DFT results

Task: estimate the DFT (LDA) result for PdInO2 (space group R-3m).
Answer: cell volume V (hexagonal axes, Z = 3) 161.6 Å³

Q: What does r²SCAN+D3(BJ) give for monoclinic SrClI (space group C2/m, #12)?
A: The unit cell volume is 434.4 Å³, the number of atoms in the cell is 12 and the volume per atom is 36.20 Å³.

Q: What does rVV10 give for Hf3Se2 (space group I4/mmm)?
A: The cell volume V (10 atoms) is 220.3 Å³.

Q: What does DFT (r2SCAN) give for YRuO4 (space group P21/c)?
A: The unit cell volume (24 atoms) is 287.0 Å³.